Calculations on tetragonal Co$_{2}$LaZn$_{9}$ (I4$_{1}$/amd) with r2SCAN meta-GGA yield a magnetic moment per atom of 0.0 μB per atom.
Calculations on orthorhombic GeMg$_{2}$Ni$_{2}$ (Immm) with r2SCAN meta-GGA yield a bulk modulus of 98 GPa.
Calculations on tetragonal Al$_{5}$Mn$_{2}$Sc (I4/mmm) with r2SCAN meta-GGA yield a magnetic moment per atom of 0.0 μB per atom.
With r2SCAN meta-GGA, we obtain for stillwellite-type barium borophosphate an avg. Bader vol. (Ba) of 23.4 Å3, an avg. Bader vol. (B) of 1.2 Å3, an avg. Bader vol. (P) of 2.8 Å3 and an avg. Bader vol. (O) of 15.1 Å3.
With r²SCAN+U, we obtain for monoclinic Ca$_{2}$CoO$_{6}$Re (P2$_{1}$/c) an absolute value of the spin moment μ$_{S}$ at the Co site (SOC included) of 2.57 μ_B, an absolute value of the spin moment μ$_{S}$ at the Re site (SOC included) of 0.38 μ_B and a net μ$_{spin}$ (SOC) of 2.04 μB per formula unit.
Calculations on LaSn$_{3}$ (111) grown on Bi$_{2}$Te$_{3}$ (0001) with r²SCAN+rVV10 yield a minimum interfacial distance of 3.30 Å.
With r2SCAN meta-GGA, we obtain for cubic GaLu$_{3}$N (Pm$\bar{3}$m) (at the lattice parameters of Sc$_{3}$GaN) a λ of 0.248 and an electron mean free path at 300 K of 10.08 nm.
Calculations on the (10-10) surface of Ba3Bi2MgO9 (P63/mmc) with r²SCAN+rVV10 yield a specific surface energy of 1.2 J/m².
With r2SCAN meta-GGA, we obtain for Pd2B on GaP(001) an interfacial energy γ of 0.63 J/m².
Calculations on orthorhombic Ga$_{2}$VZr (Pnma) with r2SCAN meta-GGA yield a magnetic moment per atom of 0.0 μB per atom.
With r2SCAN meta-GGA, we obtain for rhombohedral Fe$_{5}$O$_{8}$Ti (R$\bar{3}$m) a ρ of 5.10 g cm⁻³, an energy above the convex hull of competing phases of 43 meV atom⁻¹, an atomisation energy per atom of 5.52 eV per atom and a DOS at the Fermi level of 0.44 per eV per atom.
Calculations on orthorhombic As$_{2}$Rb$_{8}$Se (Immm) with r²SCAN+rVV10 yield a ρ of 3.60 g cm⁻³.
Calculations on cubic AlCo$_{7}$ (Fm$\bar{3}$m) (+1.5% [001] uniaxial strain) with GGA-PBEsol (remark: without LO-TO splitting) yield a maximum zone-center phonon frequency (no LO-TO splitting) of 386 cm-1.
With r2SCAN meta-GGA, we obtain for triclinic AgO$_{6}$WZn$_{2}$ (P1) an absolute value of the spin moment μ$_{S}$ at the Ag site (SOC included) of 0.42 μ_B.
With r²SCAN+rVV10, we obtain for CuBr (100) deposited on ZnGeAs$_{2}$ (100), coincidence cell 2 (remark: not checked against measurements) a valence band offset of CuBr with respect to ZnGeAs$_{2}$ of 0.44 eV and a conduction band offset of CuBr with respect to ZnGeAs$_{2}$ of 0.71 eV.
With HSE06 hybrid DFT, we obtain for monoclinic MgPb$_{4}$S$_{4}$Se(010) surface (C2/m) (slab thickness = 8.2 Å) a calculated lowest direct bandgap of 2.305 eV.